Simulation summary

| compound | symmetry | functional | DOS at E_F [per eV per atom] |
|---|---|---|---|
| DyNi4As2 | P4_2/mnm, tetragonal | r2SCAN | 0.72 |